compound & symmetry & case & theory & remark & result \\
\hline
CoZnB & P4/nmm & - & PBEsol+DMFT & - & largest lasting moment of a d shell in the paramagnet 0.000 μB; largest instantaneous moment of a d shell 1.365 μB; mass enhancement of the quasiparticles 1.169 \\
Cu3Mg2S4Te & R3m & -1.5% strain applied along the [0001] axis & PBEsol+DMFT & - & largest lasting moment of a d shell in the paramagnet 0.039 μB; largest instantaneous moment of a d shell 0.537 μB; mass enhancement of the quasiparticles 1.029 \\
Zn4CoMn5 & P4/mmm & - & PBEsol+DMFT & - & largest lasting moment of a d shell in the paramagnet 3.318 μB; largest instantaneous moment of a d shell 3.491 μB \\
NiFe4 & R-3m & - & PBEsol+DMFT & - & largest lasting moment of a d shell in the paramagnet 1.852 μB; largest instantaneous moment of a d shell 2.420 μB; mass enhancement of the quasiparticles 3.900 \\
RhLaGeO & P4/nmm & (1 0 0)-oriented surface, 6.2-Å-thick slab & PBEsol+DMFT & - & largest lasting moment of a d shell in the paramagnet 0.037 μB; largest instantaneous moment of a d shell 1.201 μB; mass enhancement of the quasiparticles 1.045 \\
Pd7Rh & Fm-3m & - & PBEsol+DMFT & - & largest lasting moment of a d shell in the paramagnet 0.334 μB; largest instantaneous moment of a d shell 1.316 μB \\
Ni2CoRu & P-6m2 & (11-20)-oriented surface, 5.1-Å-thick slab & PBEsol+DMFT & - & largest lasting moment of a d shell in the paramagnet 1.671 μB; largest instantaneous moment of a d shell 1.890 μB \\
Co6BaAs2 & P4/mmm & biaxially strained by +0.8% in the (001) plane & PBEsol+DMFT & - & largest lasting moment of a d shell in the paramagnet 1.133 μB; largest instantaneous moment of a d shell 1.674 μB; mass enhancement of the quasiparticles 2.500 \\
AgCo4Ti5 & P4/mmm & - & PBEsol+DMFT & - & largest lasting moment of a d shell in the paramagnet 0.414 μB; largest instantaneous moment of a d shell 1.688 μB; mass enhancement of the quasiparticles 1.516 \\
VTiS4 & P2/m & cell parameters taken from HfVS4 & PBEsol+DMFT & - & largest lasting moment of a d shell in the paramagnet 0.960 μB; largest instantaneous moment of a d shell 1.913 μB; mass enhancement of the quasiparticles 1.796 \\
LiTlRuH6 & P312 & - & PBEsol+DMFT & - & largest lasting moment of a d shell in the paramagnet 0.000 μB; largest instantaneous moment of a d shell 1.390 μB \\
corundum-type V2O3 & R-3c & - & PBEsol+DMFT & - & largest lasting moment of a d shell in the paramagnet 1.618 μB; largest instantaneous moment of a d shell 2.057 μB; mass enhancement of the quasiparticles 4.870 \\
Tl4Pd8Pt3Ni & I4/mmm & - & PBEsol+DMFT & - & largest lasting moment of a d shell in the paramagnet 0.866 μB; largest instantaneous moment of a d shell 1.055 μB \\
MoRePAs3 & Cm & - & PBEsol+DMFT & - & largest lasting moment of a d shell in the paramagnet 0.044 μB; largest instantaneous moment of a d shell 1.732 μB; mass enhancement of the quasiparticles 1.032 \\
Ir5NiCr2 & I4/mmm & - & PBEsol+DMFT & - & largest lasting moment of a d shell in the paramagnet 1.373 μB; largest instantaneous moment of a d shell 2.425 μB; mass enhancement of the quasiparticles 1.937 \\
CoSe2 (cobalt diselenide) & Fd-3m & (0 0 1)-oriented surface, 4.8-Å-thick slab & PBEsol+DMFT & - & largest lasting moment of a d shell in the paramagnet 0.195 μB; largest instantaneous moment of a d shell 1.469 μB; mass enhancement of the quasiparticles 1.237 \\
Al3FeLa & Pm-3m & - & PBEsol+DMFT & - & largest lasting moment of a d shell in the paramagnet 0.172 μB; largest instantaneous moment of a d shell 1.603 μB; mass enhancement of the quasiparticles 1.208 \\
K3Co2BiO6 & C2/m & - & PBEsol+DMFT & not the ground state & largest lasting moment of a d shell in the paramagnet 2.890 μB; largest instantaneous moment of a d shell 2.913 μB \\
InAgPdPt & Pmmm & - & PBEsol+DMFT & - & largest lasting moment of a d shell in the paramagnet 0.000 μB; largest instantaneous moment of a d shell 0.665 μB; mass enhancement of the quasiparticles 1.007 \\
Nb2Pb & I4/mmm & - & PBEsol+DMFT & - & largest lasting moment of a d shell in the paramagnet 0.091 μB; largest instantaneous moment of a d shell 1.753 μB; mass enhancement of the quasiparticles 1.122 \\
Hf2RhAl3 & R-3m & Ge substituting for Al, 16.7% Ge & PBEsol+DMFT & - & largest lasting moment of a d shell in the paramagnet 0.060 μB; largest instantaneous moment of a d shell 1.180 μB \\
NiScC2 & P4/nmm & - & PBEsol+DMFT & - & largest lasting moment of a d shell in the paramagnet 0.068 μB; largest instantaneous moment of a d shell 1.037 μB; mass enhancement of the quasiparticles 1.175 \\
VMgO3 & Cmcm & Sb replacing vanadium (Sb_V), 1 out of 6 & PBEsol+DMFT & - & largest lasting moment of a d shell in the paramagnet 1.017 μB; largest instantaneous moment of a d shell 1.590 μB \\
In2Rh3Ti & P4/mmm & - & PBEsol+DMFT & - & largest lasting moment of a d shell in the paramagnet 0.083 μB; largest instantaneous moment of a d shell 1.523 μB \\
VTiTa4N6 & P-6 & - & PBEsol+DMFT & - & largest lasting moment of a d shell in the paramagnet 0.048 μB; largest instantaneous moment of a d shell 1.687 μB; mass enhancement of the quasiparticles 1.076 \\
Ni2LaP2 & I4/mmm & biaxially strained by +2% in the (001) plane & PBEsol+DMFT & - & largest lasting moment of a d shell in the paramagnet 0.043 μB; largest instantaneous moment of a d shell 0.983 μB; mass enhancement of the quasiparticles 1.188 \\
A15 PdV3 & - & Ga replacing Pd (Ga_Pd), x_Ga = 25% & PBEsol+DMFT & - & largest lasting moment of a d shell in the paramagnet 0.330 μB; largest instantaneous moment of a d shell 1.947 μB \\
Co4AgNi & P-6m2 & - & PBEsol+DMFT & - & largest lasting moment of a d shell in the paramagnet 1.007 μB; largest instantaneous moment of a d shell 1.683 μB; mass enhancement of the quasiparticles 2.532 \\
ZnMn2V & P4/mmm & - & PBEsol+DMFT & - & largest lasting moment of a d shell in the paramagnet 2.231 μB; largest instantaneous moment of a d shell 2.874 μB \\
CrZr4N5 & R-3m & - & PBEsol+DMFT & - & largest lasting moment of a d shell in the paramagnet 2.024 μB; largest instantaneous moment of a d shell 2.510 μB \\
CrRb2H5 & P4/mmm & neutral H-site vacancy (V_H) (2-fold site), 32 atoms per supercell & PBEsol+DMFT & not the ground state & largest lasting moment of a d shell in the paramagnet 3.686 μB; largest instantaneous moment of a d shell 3.825 μB \\
Rh2Fe2Ba2As3P & C2 & P = 4.5 GPa & PBEsol+DMFT & - & largest lasting moment of a d shell in the paramagnet 0.322 μB; largest instantaneous moment of a d shell 1.808 μB; mass enhancement of the quasiparticles 1.278 \\